Formula	Space group	System	Theory	Result
niobium nickel telluride (NbNiTe5)	Cmcm	(010) surface, terminated by Te over 4 Te	r²SCAN+rVV10	surface energy γ 0.2 J/m²
beryllium tin zinc sulfide (Be2SnZn2S5)	Imm2	-	GGA-PBEsol	minimum optical phonon frequency ω_min at the Γ point (imaginary modes negative) 24.62 cm^-1